First-principles data

Calculations on Na$_{4}$H$_{3}$Cl [R$\bar{3}$m] with r²SCAN yield a shortest Na–H bond length of 2.48 Å and a shortest Na–Cl bond length of 2.71 Å.

With r2SCAN+SOC, we obtain for stannite Cu$_{2}$HgGeS$_{4}$ (remark: The undoped crystal's own electrons and holes change the coefficient by 10 μV/K or more up to 10¹⁹ per cm³ at 600 K and up to 10²⁰ at 900 K, and the second set's often at heavier doping and lower temperature too. Those values, of which some even have their sign reversed, hang on the gap, and on giving electrons and holes the same relaxation time. r2SCAN usually makes a gap too narrow. HSE06 gives these bands a gap of 1.09 eV) a n$_{i}$(300 K) of 1.7e+16 cm⁻³, a n$_{i}$(600 K) of 1.1e+18 cm⁻³ and a n$_{i}$(900 K) of 6.2e+18 cm⁻³.

Calculations on Ba$_{3}$Sb$_{2}$O$_{8}$ [R$\bar{3}$m] ((0001) plane strained biaxially by -1.2%) with r²SCAN yield a lowest ω$_{opt}$(Γ) (< 0 if imaginary) of -48.91 cm^-1.

With r²SCAN, we obtain for SrPuIrO$_{6}$ [P$\bar{3}$1c] an energy above the convex hull of 99 meV/atom, a cohesive energy E$_{c}$ of 5.48 eV/atom, a crystallographic density D$_{x}$ of 7.55 g/cm^3 and a formation enthalpy with spin-orbit coupling of -2.278 eV/atom.

Calculations on Fe$_{4}$Co$_{3}$ [R$\bar{3}$m] with r²SCAN yield a reflectance at a wavelength of 450 nm of 50 %, a reflectance at a wavelength of 550 nm of 50 %, a reflectance at a wavelength of 633 nm of 50 % and a reflectance at a wavelength of 650 nm of 51 %.

With PBEsol+DMFT, we obtain for MnPt$_{2}$Ni$_{2}$ [C2/m] a largest lasting magnetic moment of any d shell in the paramagnetic regime of 3.590 Bohr magnetons and a maximum instantaneous local moment of a d shell of 3.744 Bohr magnetons.

With r²SCAN, we obtain for Rb3Li2TiF9 [P-3m1] a m$_{e}$* in the ab plane of 33 m₀.

Calculations on AgCuIn$_{2}$S$_{4}$ [I$\bar{4}$] with r2SCAN shifted to the HSE06 gap yield a n(E ⊥ c) at 589 nm of 2.78 and a RI at 589 nm (along c) of 2.69.

Calculations on Rb2ThTeO6 [Fm-3m] with r²SCAN yield an average net Bader charge per Rb atom of 0.84 e, an average net Bader charge per Th atom of 2.78 e, an average net Bader charge per Te atom of 3.42 e and an average net Bader charge per O atom of -1.31 e.

Calculations on Pt$_{2}$Al [Pmma] with r²SCAN yield a current spin polarisation (positive for majority spin) of 0.00 %, a minimum plasma frequency over all directions of 1.67 eV, a maximum plasma frequency over all directions of 2.10 eV, an electron mean free path–resistivity product λρ_0 of 50.2 10⁻¹⁶ Ω m², a minimum ρλ over the transport axes of 40.6 10⁻¹⁶ Ω m² and a resistivity × electron MFP, worst axis of 67.9 10⁻¹⁶ Ω m².

Calculations on Ga3AlPAs3 [P3m1] (+2% biaxial strain in the (0001) plane, other dimensions held) with PBEsol yield a strain energy of 9.671 meV/atom and a mean in-plane normal stress in the tension-positive convention of 3.359 GPa.

Calculations on ordered Ga$_{0.75}$Al$_{0.25}$P$_{0.25}$Sb$_{0.75}$ [Cm] ((010) biaxial strain, ε$_{∥}$ = +2%, ε$_{⊥}$ = 0) with HSE06 yield a calculated minimum direct band gap of 0.544 eV.